Computed values

compound; space group; method; remark; result
hexagonal CaNi3B2; P6/mmm; DFT (r2SCAN); -; magnetic moment per formula unit 0.00 μB
hexagonal manganese monogermanide; P6/mmm; r2SCAN+rVV10; -; net moment per formula unit 2.20 μB
tetragonal FeCoNi8; P4/m; hybrid DFT (HSE06); another spin order may be lower; net magnetic moment 11.92 μB per formula unit
Li6FeCl8 Suzuki phase; -; DFT-LDA; other calculations of this phase find no net moment; net magnetic moment per formula unit 4.00 μB